At the HSE06+D3 level, the thallium bismuth sulfide TlBiS2 in R-3m, no. 166 shows a volume of the conventional unit cell (hexagonal axes) of 310.1 Å³ and a number of formula units Z of 3. According to PET-MAD-S 1.6 (machine-learned potential), K2Be2AsSb in P-6m2, no. 187 has a unit cell volume of 151.6 Å³ and a number of formula units Z of 1. At the PBE+U level, RbFeBO3 in P2_12_12_1, no. 19 shows a unit-cell volume of 367.0 Å³ and a number of atoms in the cell of 24. According to DFT-r2SCAN, Ba2Zn2GePb in Amm2 has a unit cell volume (12 atoms) of 364.7 Å³.